Calculated properties

Formula & Space group & Functional & Remark & Result \\
\hline
MnCo2RhP2 & Pmn21 & DFT-PBE & - & magnetic moment 3.92 μB per formula unit \\
NiTa2S6 & C2/m & DFT-r2SCAN & - & net magnetic moment 0.00 μB per formula unit \\
CrNb5O6 & P4/mmm & DFT-r2SCAN & - & magnetic moment per formula unit 0.00 μB \\
Ca2Mg3Al & P63/mmc & r2SCAN+rVV10 & - & net moment 0.00 μB/formula unit \\
B1 Sc6 Sn2 & Fm-3m & DFT-r2SCAN & - & magnetic moment per formula unit 2.27 μB \\
Al3 Si1 Sr1 & I4mm & DFT-r2SCAN & - & net magnetisation 0.00 μB per formula unit \\
F6 Fe1 Mn1 & P21/c & r2SCAN+U & the magnetic order is undecided & total spin moment 4.0 μB per formula unit \\
Ge3 Mg1 Y4 & P-31m & DFT-r2SCAN & - & total magnetic moment 0.00 μB per formula unit \\
Al1 Bi2 Br1 Cl4 Se2 & P-1 & r2SCAN+rVV10 & - & magnetic moment 0.00 μB per formula unit \\
MnFe4 & R-3m & DFT-r2SCAN & - & magnetic moment 14.28 μB per formula unit \\
Ca1 Mn1 O4 Sr1 & I4mm & DFT-r2SCAN & - & magnetic moment 0.00 μB per formula unit \\
Sc3ZrNbSnB8Bi & P3m1 & DFT-r2SCAN & - & net magnetisation 0.00 μB per formula unit \\
AuPbBi & P4/nmm & DFT-r2SCAN & - & magnetic moment per formula unit 0.00 μB \\
F5 K2 Mo1 & C2/c & r2SCAN+U & - & total magnetic moment per formula unit 0.00 μB \\
Ni3 Pt1 & P63/mmc & TASK & - & magnetic moment per formula unit 2.95 μB \\
Nb5Te2 & I4/mmm & r2SCAN+rVV10 & - & magnetic moment per formula unit 0.00 μB \\